Fr4TcO5 in I4 | DFT (r2SCAN) | energy above hull: 0.0 meV/atom | density: 7.13 g/cm³ | formation energy with spin-orbit coupling: -1.605 eV/atom
Ca4Mg4O(PO4)4F3 in C2 | DFT (r2SCAN) | computed band gap: 1.93 eV
TlP4N7 in Pmn21, orthorhombic | DFT (r2SCAN) | electron effective mass: 1.00 electron masses
Pd6In2P in P-62m, hexagonal | DFT (r2SCAN) | resistivity times mean free path along worst axis: 18.4 ×10⁻¹⁶ Ω m²
ZrAg2 in I4/mmm, tetragonal, V_Ag^0 center, Ag-rich conditions | DFT (r2SCAN) (remark: Another defect let the crystal relax to a form that is 6 meV per atom lower, so the crystal may be unstable, though in a metal so small a gain may come from the sampling of k-points) | unrelaxed formation energy: 1.34 eV | change of net moment: 0.2 μB
CdZnTeSe in R3m | r2SCAN+SOC | undoped carriers of each sign (600 K): 6.5e+14 per cm³ | undoped carriers of each sign (900 K): 3.4e+16 per cm³
CoIrAsO6 in P-31c, trigonal | r2SCAN+U | plasma frequency: 1.16 eV | rms Fermi velocity: 2.10 ×10⁵ m/s | resistivity times mean free path: 82.6 ×10⁻¹⁶ Ω m² | lowest plasma frequency: 0.47 eV | highest plasma frequency: 1.39 eV | resistivity times mean free path along best axis: 59.5 ×10⁻¹⁶ Ω m²
KBaYSi2O7 in P21/c, F on O's site, site 4e at 0.26 0.54 0.63 | r2SCAN with HSE06 band edges | transition level above valence band (+1/-1): 5.27 eV | transition level below conduction band (+1/-1): 1.22 eV
PdAu6Sn in P-6m2, hexagonal | DFT (r2SCAN) | states at the Fermi level per eV per atom of its element (Pd 4d): 0.33 | states at the Fermi level per eV per atom of its element (Au 5d): 0.093 | states at the Fermi level per eV per atom of its element (Sn 5s): 0.16 | states at the Fermi level per eV per atom of its element (Sn 5p): 0.38
orthorhombic SiP in Cmc21 | r2SCAN+rVV10 | mean on site force constant (Si): 247 N/m | mean on site force constant (P): 193 N/m
Ag2AlInO4 in P2/m, monoclinic | DFT (PBEsol) (remark: doubtful) | mean electronic relative permittivity: 5.897 | long-wavelength refractive index (mean over directions): 2.428
HfFeIrGa in F-43m, at 300 K | DFT (r2SCAN) | cubic forces at classical thermal displacements percent of harmonic: 12 | four phonon percent of heat carrying phonons scattering: 5 | tunnelling percent of conductivity: 1